r2SCAN predicts that Sr3Rh7Cu2 in R-3m, no. 166 has an energy above the convex hull of 9 meV per atom, a cohesive energy Ec of 4.47 eV atom⁻¹, an electronic density of states at the Fermi level N(EF) of 0.75 per eV per atom, a bare electronic specific heat coefficient γ of 21.1 mJ/(mol K²) and a mass density of 8.63 g/cm³.
r2SCAN predicts that Nb4AuIn in Cmmm, no. 65 has an energy above the convex hull of 0.0 meV per atom, a cohesive energy Ec of 5.41 eV atom⁻¹, an electronic density of states at the Fermi level N(EF) of 0.59 per eV per atom, a bare electronic specific heat coefficient γ of 8.34 mJ/(mol K²), a mass density of 10.3 g/cm³ and a spin-orbit-corrected formation energy per atom of -0.163 eV atom⁻¹.